First-principles data

La2Ni4ZnGe3 (P-4m2), on the lattice of La2Rh4ZnGe3 by GGA-PBEsol -> density of states within about 0.2 eV of the Fermi level 0.738 states/eV per atom
CrRhTe (Cmcm, no. 63), at 4 GPa by rVV10 -> density of states within about 0.2 eV of the Fermi level 0.505 states/eV per atom, shear modulus (Hill average) 54.39 GPa, Young's modulus (Hill average) 134.5 GPa, Poisson's ratio (Hill average) 0.237
Fe₂Ni₃Cu (P4/mmm, no. 123), +0.75% biaxial strain in the (110) plane by r²SCAN -> density of states within about 0.2 eV of the Fermi level 0.618 states/eV per atom, spin polarisation near the Fermi level -56.84 %, largest spin moment on one atom 2.874 μB
NbRuGe (P6̄m2, no. 187) by SG4 -> density of states within about 0.2 eV of the Fermi level 0.496 states/eV per atom, mean Fermi velocity 5.699 10⁵ m/s, Drude plasma energy (mean over directions) 5.540 eV, Drude plasma energy (in the basal plane) 4.825 eV, Drude plasma energy (along c) 6.745 eV, resistivity times mean free path, ρλ (mean over directions) 10.08 10⁻¹⁶ Ω m²
Pt₂AuZn₃(110) slab (P4/mmm, no. 123), 4.0 Å film by GGA-PBEsol -> density of states within about 0.2 eV of the Fermi level 0.435 states/eV per atom
A15 Cr₃Ge by LDA -> density of states within about 0.2 eV of the Fermi level 0.759 states/eV per atom
SnAsSe₃, isolated sheet, two layers, turned 180°, Se over Se by BEEF-vdW -> density of states within about 0.2 eV of the Fermi level 0.602 states/eV per atom, binding energy of the two layers 0.168 J/m²
CaAl₃Ge (Cm, no. 8) by mBEEF -> density of states within about 0.2 eV of the Fermi level 0.451 states/eV per atom